Computed values

| Compound | Symmetry | Case | Functional | Remark | Result | measured |
|---|---|---|---|---|---|---|
| La2PdN2 | I4/mmm | - | hybrid DFT (HSE06) | - | computed energy band gap 0.65 eV | - |
| Eu2CaAsBr3 | P4/mmm, no. 123 | - | r²SCAN+rVV10 | - | net spin moment 2.00 μB per atom | - |
| t-selenium | - | - | PBE0 | - | ε∞ 5.27 | electronic permittivity = 11.6 (gray (trigonal), along c, high frequency) |
| Ti5NbFe4 | P4/mmm | - | DFT (r2SCAN) | - | modulus of rigidity (G) 92.5 GPa; modulus of elasticity 238 GPa; transverse contraction ratio 0.29; density 6.75 g/cm3; B 186 GPa; universal anisotropic index 0.40 | - |
| FeNa2S2 | Ibam, no. 72 | - | hybrid DFT (HSE06) | - | computed Eg^dir 2.31 eV | - |
| lanthanum monosulfide (100) (Fm-3m)/AgIn5Se8 (001) (P-42m) junction | - | - | r²SCAN+rVV10 | this method failed a lab check: work of separation | W_sep 0.931 J/m² | - |
| Fe2MgLaO6 | P1, no. 1 | - | r²SCAN+U | - | electron effective mass m* 0.61 m_0 | - |
| eta-Mn3W3C | - | - | DFT (r2SCAN) | - | phonon free energy at 50 K 46 meV/atom; phonon free energy at 100 K 44 meV/atom; phonon free energy at 200 K 29 meV/atom; phonon free energy at 298 K 5 meV/atom; phonon free energy at 600 K -108 meV/atom; phonon free energy at 1000 K -316 meV/atom | - |
| VF2 | P42/mnm | - | r²SCAN+U | - | 3d-projected electron count per V site in the occupied bands 3.4; occupied V 3d band center relative to the valence band maximum -1.04 eV; 2p-projected electron count per F site in the occupied bands 5.7; occupied F 2p band center relative to the valence band maximum -6.83 eV | - |
| FeMg3Sc4 | P4/mmm, no. 123 | - | DFT (r2SCAN) | - | mean formation energy of a set of vacancies 1.52 eV | - |
| AlMn3KO8 | Cm, no. 8 | - | r²SCAN+U | - | formation energy -2.25 eV atom⁻¹ | - |
| GePO4F | Pnma, no. 62 | at 600 K | DFT (r2SCAN) | - | median free path ℓ of the phonons that carry heat 12 nm; median group velocity of heat-carrying phonons 3.6 km s⁻¹; thermal-conductivity-weighted median phonon lifetime 2.6 ps | - |
| LiZn(CO3)(OH) | Pmn2_1, no. 31 | - | DFT (r2SCAN) | - | ratio of bulk to shear moduli (K/G) 3.64; longitudinal wave speed cL 5.30 km s⁻¹; transverse speed of sound 2.38 km s⁻¹; mean sound speed 2.68 km s⁻¹; ΘD 365 K; lower limit of lattice thermal conductivity 1.2 W/m·K | - |
| Ag2BiGeSe4 | Pmn21 | - | hybrid DFT (HSE06) | - | computed energy band gap 0.00 eV | - |
| Cr3Si-type PtMo3 | - | - | DFT (r2SCAN) | - | density of states at the Fermi level 0.94 per eV per atom | - |
| SnRh2MgO6 | R3, no. 146 | - | DFT (r2SCAN) | without LO-TO splitting | ω_max(Γ) 631 1/cm | - |